Simulation summary

formula  symmetry  method  remark  magnetic moment [μB/atom]
trilayer nickelate La4Ni3O8  -  r²SCAN+U  -  0.0
Bi3CuZr5  No. 193  r2SCAN  -  0.0
BiFI2La  No. 164  r2SCAN  -  0.0
Mo2O6W  No. 102  r²SCAN+U  -  0.7
CaF4Zn  No. 88  vdW-DF3-opt2  -  0.0
FOV  No. 29  r²SCAN+rVV10  -  0.7
Fe3Ge3Ni6O16  No. 5  r2SCAN  -  0.6
CuTaNbS4  P3m1  r²SCAN+rVV10  -  0.0
O3W  No. 176  r2SCAN  -  0.0
BrSeTl3  No. 63  r²SCAN+rVV10  -  0.0
Ge3PbSe4  No. 6  rev-vdW-DF2  -  0.0
Li3NaS4Si  No. 9  r²SCANh  -  0.0
Sc(SO4)Cl  Pnma  r²SCAN+rVV10  -  0.0
ISSm  No. 166  rev-vdW-DF2  4f moments left out  0.0
BPS6Zn2  No. 5  HSEsol  -  0.0
Li3NbO4  No. 186  PBEsol  -  0.0